Calculated properties

Compound; Space group; Theory; Result
Sn4 Ti6 Y1; R-3m; r2SCAN meta-GGA; unit cell volume (hexagonal axes, 33 atoms) 656.9 Å³
delta-WN; P-6m2; PW91; unit cell volume (Z = 1) 20.72 Å³